Simulation summary

B4 Ca1 Fe1 in Pbam was studied in r²SCAN, where its energy above the convex hull equals 48 meV per atom, its cohesive energy E_c equals 5.60 eV/atom, its density of states at the Fermi level equals 0.019 per eV per atom, its bare Sommerfeld coefficient equals 0.24 mJ/(mol K²) and its calculated density equals 4.09 g/cm^3.
Ir1 Sn8 Sr2 in P4/mmm was studied in r²SCAN, where its energy above the convex hull equals 93 meV per atom, its cohesive energy E_c equals 3.67 eV/atom, its density of states at the Fermi level equals 0.24 per eV per atom, its bare Sommerfeld coefficient equals 6.2 mJ/(mol K²), its calculated density equals 7.55 g/cm^3 and its E_form (SOC) equals -0.315 eV/atom.
C2 Sc1 Sn2 Ti3 in P3m1 was studied in r²SCAN, where its energy above the convex hull equals 52 meV per atom, its cohesive energy E_c equals 5.77 eV/atom, its density of states at the Fermi level equals 0.38 per eV per atom, its bare Sommerfeld coefficient equals 7.28 mJ/(mol K²), its calculated density equals 5.98 g/cm^3 and its E_form (SOC) equals -0.791 eV/atom.
ZrRuIn5 in P4/mmm was studied in r²SCAN, where its energy above the convex hull equals 48 meV per atom, its cohesive energy E_c equals 3.69 eV/atom, its density of states at the Fermi level equals 0.39 per eV per atom, its bare Sommerfeld coefficient equals 6.37 mJ/(mol K²) and its calculated density equals 8.41 g/cm^3.
La1 Mg9 Zn2 in I41/amd was studied in r²SCAN, where its energy above the convex hull equals 15 meV per atom, its cohesive energy E_c equals 1.97 eV/atom, its density of states at the Fermi level equals 0.39 per eV per atom, its bare Sommerfeld coefficient equals 11.0 mJ/(mol K²) and its calculated density equals 3.02 g/cm^3.
Ba4 In1 O1 in Cmcm was studied in r2SCAN+rVV10, where its energy above the convex hull equals 27 meV per atom, its cohesive energy E_c equals 3.57 eV/atom, its density of states at the Fermi level equals 0.20 per eV per atom, its bare Sommerfeld coefficient equals 2.82 mJ/(mol K²) and its calculated density equals 5.16 g/cm^3.
Within r²SCAN, Ca1 Ga4 Mg3 in P4/mmm is found to have an energy above the convex hull of 102 meV per atom, a cohesive energy E_c of 2.55 eV/atom, a density of states at the Fermi level of 0.32 per eV per atom, a bare Sommerfeld coefficient of 6.08 mJ/(mol K²) and a calculated density of 4.09 g/cm^3.
Within r²SCAN, Pa1 S2 in P-62m is found to have an energy above the convex hull of 0.0 meV per atom, a cohesive energy E_c of 6.01 eV/atom, a density of states at the Fermi level of 0.31 per eV per atom, a bare Sommerfeld coefficient of 2.16 mJ/(mol K²), a calculated density of 7.84 g/cm^3 and an E_form (SOC) of -1.921 eV/atom.
Within r²SCAN, La2 Pd2 Y3 in C2/m is found to have an energy above the convex hull of 17 meV per atom, a cohesive energy E_c of 4.58 eV/atom, a density of states at the Fermi level of 0.89 per eV per atom, a bare Sommerfeld coefficient of 14.63 mJ/(mol K²) and a calculated density of 6.28 g/cm^3.
Ge1 Ni4 Sb1 in Cmcm was studied in r²SCAN, where its energy above the convex hull equals 87 meV per atom, its cohesive energy E_c equals 4.33 eV/atom, its density of states at the Fermi level equals 0.61 per eV per atom, its bare Sommerfeld coefficient equals 8.58 mJ/(mol K²), its calculated density equals 9.10 g/cm^3 and its E_form (SOC) equals -0.159 eV/atom.
Al7 Au3 Pr1 in R-3c was studied in r²SCAN (remark: 4f levels left out), where its energy above the convex hull equals 19 meV per atom, its density of states at the Fermi level equals 0.18 per eV per atom, its bare Sommerfeld coefficient equals 4.6 mJ/(mol K²), its calculated density equals 7.59 g/cm^3 and its E_form (SOC) equals -0.565 eV/atom.
Ge1 Pt6 Y2 in C2/m was studied in r²SCAN, where its energy above the convex hull equals 8 meV per atom, its cohesive energy E_c equals 6.17 eV/atom, its density of states at the Fermi level equals 0.36 per eV per atom, its bare Sommerfeld coefficient equals 7.65 mJ/(mol K²), its calculated density equals 14.56 g/cm^3 and its E_form (SOC) equals -0.996 eV/atom.
Within r2SCAN+rVV10, BiSc6Te5 in C2/m is found to have an energy above the convex hull of 63 meV per atom, a cohesive energy E_c of 4.58 eV/atom, a density of states at the Fermi level of 0.67 per eV per atom, a bare Sommerfeld coefficient of 18.8 mJ/(mol K²), a calculated density of 6.08 g/cm^3 and an E_form (SOC) of -1.209 eV/atom.
Ta2C (tantalum hemicarbide) in Pbcn was studied in r²SCAN, where its energy above the convex hull equals 51 meV per atom, its cohesive energy E_c equals 8.49 eV/atom, its density of states at the Fermi level equals 0.28 per eV per atom, its bare Sommerfeld coefficient equals 1.95 mJ/(mol K²), its calculated density equals 15.02 g/cm^3 and its E_form (SOC) equals -0.659 eV/atom. In the lab, Ta2C (P-3m1) shows a density of 15.1 g/cm³ (298 K) and a formation enthalpy of -208.4 kJ/mol (298.15 K). In the lab, Ta2C (hexagonal) shows a cohesive energy of 8.58 eV per atom (atomization energy from thermochemical data at 298 K).
Within r2SCAN+U, Mn1 Ni1 O6 Ta1 in P42nm is found to have an energy above the convex hull of 92 meV per atom, a density of states at the Fermi level of 0.05 per eV per atom, a bare Sommerfeld coefficient of 0.99 mJ/(mol K²), a calculated density of 7.05 g/cm^3 and an E_form (SOC) of -2.070 eV/atom.
Ag4 Au5 Pd1 in P-1 was studied in r²SCAN, where its energy above the convex hull equals 13 meV per atom, its cohesive energy E_c equals 3.35 eV/atom, its density of states at the Fermi level equals 0.28 per eV per atom, its bare Sommerfeld coefficient equals 6.5 mJ/(mol K²), its calculated density equals 14.78 g/cm^3 and its E_form (SOC) equals -0.083 eV/atom.
Ge1 Ni4 Si1 in P4mm was studied in r²SCAN, where its energy above the convex hull equals 56 meV per atom, its cohesive energy E_c equals 4.88 eV/atom, its density of states at the Fermi level equals 0.20 per eV per atom, its bare Sommerfeld coefficient equals 2.88 mJ/(mol K²) and its calculated density equals 7.96 g/cm^3.
Within r²SCAN, Mo1 Rh6 Sc1 in P4/mmm is found to have an energy above the convex hull of 0.0 meV per atom, a cohesive energy E_c of 5.77 eV/atom, a density of states at the Fermi level of 0.55 per eV per atom, a bare Sommerfeld coefficient of 10.40 mJ/(mol K²) and a calculated density of 10.96 g/cm^3.
Within r2SCAN+rVV10, Ag2 F8 Sb1 in C2/m is found to have an energy above the convex hull of 43 meV per atom, a cohesive energy E_c of 3.43 eV/atom, a density of states at the Fermi level of 0.11 per eV per atom, a bare Sommerfeld coefficient of 2.9 mJ/(mol K²), a calculated density of 5.22 g/cm^3 and an E_form (SOC) of -1.955 eV/atom.
Sr3Pd4As4 in Immm was studied in r²SCAN, where its energy above the convex hull equals 19 meV per atom, its cohesive energy E_c equals 4.00 eV/atom, its density of states at the Fermi level equals 0.49 per eV per atom, its bare Sommerfeld coefficient equals 12.8 mJ/(mol K²) and its calculated density equals 6.85 g/cm^3.
Mo2 V2 W3 in C2/m was studied in r²SCAN, where its energy above the convex hull equals 17 meV per atom, its cohesive energy E_c equals 6.45 eV/atom, its density of states at the Fermi level equals 0.46 per eV per atom, its bare Sommerfeld coefficient equals 7.63 mJ/(mol K²), its calculated density equals 13.32 g/cm^3 and its E_form (SOC) equals -0.082 eV/atom.
MgAg14Ge in Amm2 was studied in r²SCAN, where its energy above the convex hull equals 35 meV per atom, its cohesive energy E_c equals 2.86 eV/atom, its density of states at the Fermi level equals 0.28 per eV per atom, its bare Sommerfeld coefficient equals 10.7 mJ/(mol K²) and its calculated density equals 9.60 g/cm^3.
HfCuSiP in P4/nmm was studied in r²SCAN, where its energy above the convex hull equals 35 meV per atom, its cohesive energy E_c equals 5.29 eV/atom, its density of states at the Fermi level equals 0.14 per eV per atom, its bare Sommerfeld coefficient equals 1.36 mJ/(mol K²), its calculated density equals 8.39 g/cm^3 and its E_form (SOC) equals -0.706 eV/atom.
Within r²SCAN, As2 Ni7 Sb2 V1 in I4/mmm is found to have an energy above the convex hull of 90 meV per atom, a cohesive energy E_c of 4.20 eV/atom, a density of states at the Fermi level of 0.58 per eV per atom, a bare Sommerfeld coefficient of 16.3 mJ/(mol K²), a calculated density of 7.84 g/cm^3 and an E_form (SOC) of -0.188 eV/atom.
Al1 Au1 Ta1 in I4mm was studied in r²SCAN, where its energy above the convex hull equals 86 meV per atom, its cohesive energy E_c equals 5.25 eV/atom, its density of states at the Fermi level equals 0.56 per eV per atom, its bare Sommerfeld coefficient equals 3.99 mJ/(mol K²), its calculated density equals 13.62 g/cm^3 and its E_form (SOC) equals -0.276 eV/atom.
Within r²SCAN, Al11 Cr1 Y1 in C2/m is found to have an energy above the convex hull of 48 meV per atom, a cohesive energy E_c of 3.78 eV/atom, a density of states at the Fermi level of 0.39 per eV per atom, a bare Sommerfeld coefficient of 12.0 mJ/(mol K²) and a calculated density of 3.34 g/cm^3.
Within r²SCAN, Cu1 Mg1 Sr1 in C2/m is found to have an energy above the convex hull of 42 meV per atom, a cohesive energy E_c of 2.52 eV/atom, a density of states at the Fermi level of 0.66 per eV per atom, a bare Sommerfeld coefficient of 4.65 mJ/(mol K²) and a calculated density of 3.58 g/cm^3.
Within r²SCAN, Ca2 Cu1 Ir3 Sn4 in P-4m2 is found to have an energy above the convex hull of 87 meV per atom, a cohesive energy E_c of 4.68 eV/atom, a density of states at the Fermi level of 0.56 per eV per atom, a bare Sommerfeld coefficient of 13.1 mJ/(mol K²), a calculated density of 9.23 g/cm^3 and an E_form (SOC) of -0.417 eV/atom.
Cu1 Ni1 Pt1 Sc1 in Pmmm was studied in r²SCAN, where its energy above the convex hull equals 12 meV per atom, its cohesive energy E_c equals 5.22 eV/atom, its density of states at the Fermi level equals 0.25 per eV per atom, its bare Sommerfeld coefficient equals 2.32 mJ/(mol K²), its calculated density equals 10.78 g/cm^3 and its E_form (SOC) equals -0.648 eV/atom.
Ni1 Sr8 in Fm-3m was studied in r²SCAN, where its energy above the convex hull equals 12 meV per atom, its cohesive energy E_c equals 2.11 eV/atom, its density of states at the Fermi level equals 0.63 per eV per atom, its bare Sommerfeld coefficient equals 13.41 mJ/(mol K²) and its calculated density equals 2.80 g/cm^3.
Within r²SCAN, Co2 Si2 Th1 in I4/mmm is found to have an energy above the convex hull of 0.0 meV per atom, a cohesive energy E_c of 5.69 eV/atom, a density of states at the Fermi level of 0.52 per eV per atom, a bare Sommerfeld coefficient of 6.15 mJ/(mol K²), a calculated density of 8.62 g/cm^3 and an E_form (SOC) of -0.745 eV/atom.
Within r²SCAN, Ga1 Ge3 Y4 in Pmm2 is found to have an energy above the convex hull of 10 meV per atom, a cohesive energy E_c of 4.81 eV/atom, a density of states at the Fermi level of 0.52 per eV per atom, a bare Sommerfeld coefficient of 9.84 mJ/(mol K²) and a calculated density of 5.81 g/cm^3.